DFT (r2SCAN) predicts that Pd3Au4Zn4 [Immm] has a N(EF) with SOC of 0.27 per eV per atom.
r2SCAN+U gives Cu3NiO6 [#65] an orbital-resolved DOS at EF for Cu 3d (eV⁻¹ per Cu atom) of 0.18, an orbital-resolved DOS at EF for Ni 3d (eV⁻¹ per Ni atom) of 0.12 and an orbital-resolved DOS at EF for O 2p (eV⁻¹ per O atom) of 0.19.